Calculated properties

r²SCAN predicts that orthorhombic Ga₃LaCa (space group Cmcm) has a volume per atom of 24.9 A^3/atom.

r²SCAN gives orthorhombic W₂V₃Nb (space group Cmmm) an optical absorption per unit volume of a small spherical particle in water between 400 and 700 nm of 11 μm²/μm³ and an optical absorption per unit volume of a small spherical particle in water between 700 and 1350 nm of 5.1 μm²/μm³.

r²SCAN+rVV10 with HSE06 band edges predicts that substitutional sulfur on the phosphorus site (SP) in orthorhombic GeP₂ (space group Pbam) (at (0.16, 0.3, 0), Wyckoff 4g, synthesis conditions most conducive to this defect) has a formation energy at the VBM for charge state +1 of -0.15 eV and a formation energy at the VBM for charge state -1 of 2.79 eV.

r²SCAN gives V4AlSnC2 (space group P-6m2) an elastic stiffness constant C11 of 324 GPa, an elastic stiffness constant C12 of 91.6 GPa, an elastic stiffness constant C13 of 115 GPa, an elastic stiffness constant C33 of 312 GPa and an elastic stiffness constant C44 of 128 GPa.

r²SCAN predicts that cubic Zn₂₃Dy₆ (space group Fm3̄m) has a Drude plasma frequency of 3.18 eV, an RMS Fermi velocity of 4.57 ×10⁵ m/s and a product of resistivity and mean free path of 24.4 ×10⁻¹⁶ Ω m².

r²SCAN with HSE06 band edges predicts that substitutional tin on the gallium site (SnGa) in hexagonal Ga₂S₃ (Wyckoff 6a (0.01, 0.33, 0), at the chemical potential limit that most favors the defect) (remark: further charges may be stable) has a formation energy for EF in the middle of the band gap of 1.08 eV.

TPSSh gives rhombohedral YRb₂KI₆ (space group R3̄) a volume per atom of 51.6 A^3/atom.

r²SCAN+U gives the monoclinic MoTeO₆(111) surface (space group P2₁) (remark: may be polar) a γ_surf of 0.81 J/m2.

r²SCAN with HSE06 band edges predicts that substitutional vanadium on the magnesium site in L-Mg₂NF (defect formation energy minimized over growth conditions) has a formation energy at the VBM for charge state +3 of -2.35 eV, a formation energy at the VBM for charge state +2 of -1.82 eV, a formation energy at the VBM for charge state 0 of 2.83 eV and a formation energy at the VBM for charge state -1 of 6.41 eV.

r²SCAN gives hexagonal IrCr₃Nb₂ (space group P6₃/mmc) a Vzz(Nb) of 1.69 ×10²¹ V/m², a ηQ(Nb) of 0.87, an absolute value of the nuclear quadrupole coupling constant of niobium of 13.1 MHz, a highest nuclear quadrupole resonance frequency of niobium of 2.04 MHz, a Vzz(Cr) of -1.71 ×10²¹ V/m² and a ηQ(Cr) of 0.42.

r²SCAN predicts that V2MoB4 (space group Immm) has an elastic stiffness constant C44 of 224 GPa, an elastic stiffness constant C55 of 230 GPa and an elastic stiffness constant C66 of 265 GPa.

r²SCAN+U+rVV10 shifted to the HSE06 gap gives monoclinic VTi₂Cl₆ (space group C2/m) a n(589 nm) at 28° from the a axis of 1.85, a n at 589 nm along the indicatrix axis 43° from the crystallographic c axis of 1.99 and a nb(589 nm) of 2.06.

r²SCAN gives tetragonal Al₃CuMn₂ (space group P4/mmm) a K0 of 110 GPa.

PBEsol gives tetragonal NbAlO₄ (space group I4̄m2) (remark: doubtful: it relaxed to a cell whose proportions differ from the given one's by over 8%) a volume per atom of 11.4 A^3/atom.

perturbation theory (r²SCAN) gives trigonal RbPSe₃ (space group P3₁21) a high-frequency dielectric constant used as input to AMSET of 5.1.

r²SCAN predicts that tetragonal Pd₅SbAs (space group P4/mmm) has a heat of formation of -0.40 eV/atom.